Calculated properties

1. intermetallic Pt2Co5Ni3 (P3m1): WC computed band gap Eg 0.00 eV
2. intermetallic Cr2IrPt (Pmm2): r²SCAN volume per atom 14.0 Å³/atom
3. C12H18O4 (P-1): r²SCAN+rVV10 energy above the ground-state hull 130 meV/atom, atomisation energy per atom 4.63 eV/atom, ρ_calc 1.36 g/cc
4. Tc2Os3C (P63/mmc), (10-10) surface: r²SCAN specific surface energy 2.61 J/m²